Simulation summary

crystal & symmetry & system & functional & result & experimental value \\
\hline
B2 RuTi & Pm-3m & - & PET-OMAD-S (machine-learned potential) & K0 206 GPa & - \\
lithium iodide & Fm-3m & (001)-plane biaxial strain: +0.75% & GGA-PBEsol & density 4.278 g/cm³; average nearest-neighbor distance ⟨dNN⟩ 2.938 Å; shortest I–neighbor distance in the first coordination shell 2.938 Å; longest center-to-vertex distance in the I coordination polyhedron 2.973 Å; out-of-plane strain normal to (001) -0.439 % & unstrained LiI (rock salt, Fm-3m): density 4.067 g/cm³ (single crystal, 295 K, X-ray) \\